{"compound": "BaSrCu2Sb2", "space_group": "P-3m1", "method": "DFT-HSE06", "calculated E_g [eV]": 0.21}
{"compound": "K₂UI₈", "space_group": "C2/m", "method": "r²SCAN+rVV10", "U spin moment magnitude (with SOC) [Bohr magnetons]": 1.92}